formula, space group, case, method, result
HfZr₂O, No. 52, -, r2SCAN meta-GGA, hull distance 21 meV per atom; atomisation energy per atom 6.63 eV/atom; DOS at E_F 0.42 per eV per atom; unrenormalized Sommerfeld coefficient γ_0 3.96 mJ/(mol K²); density ρ 8.79 g/cm³; DFT+SOC formation energy -1.482 eV/atom
ScAgSe₂, No. 164, -, r2SCAN meta-GGA, entropy S at T = 298.15 K 162.92 J/(mol K)
SrPd2Sn4, Pnma, -, r2SCAN meta-GGA, hull distance 25 meV per atom; atomisation energy per atom 3.83 eV/atom; DOS at E_F 0.41 per eV per atom; unrenormalized Sommerfeld coefficient γ_0 6.72 mJ/(mol K²); density ρ 7.92 g/cm³; DFT+SOC formation energy -0.537 eV/atom
CrNiP₂, No. 194, -, r2SCAN meta-GGA, hull distance 106 meV per atom; atomisation energy per atom 4.16 eV/atom; DOS at E_F 0.40 per eV per atom; unrenormalized Sommerfeld coefficient γ_0 3.76 mJ/(mol K²); density ρ 5.72 g/cm³
MgAu6Zn5, Cmmm, -, r2SCAN meta-GGA, hull distance 9 meV per atom; atomisation energy per atom 2.76 eV/atom; DOS at E_F 0.23 per eV per atom; unrenormalized Sommerfeld coefficient γ_0 6.4 mJ/(mol K²); density ρ 13.35 g/cm³; DFT+SOC formation energy -0.295 eV/atom
tin ditelluride (SnTe2), No. 11, -, r2SCAN+rVV10, hull distance 48 meV per atom; atomisation energy per atom 2.97 eV/atom; DOS at E_F 0.20 per eV per atom; unrenormalized Sommerfeld coefficient γ_0 1.38 mJ/(mol K²); density ρ 6.42 g/cm³; DFT+SOC formation energy -0.145 eV/atom
rhombohedral perovskite LaCuO₃, -, -3% uniaxial strain along [0001], PBEsol+DMFT, Sommerfeld parameter γ 3.655 mJ/(mol K²)
Ca₂HfMoO₆, No. 225, -, PBEsol+DMFT, Sommerfeld parameter γ 37.15 mJ/(mol K²)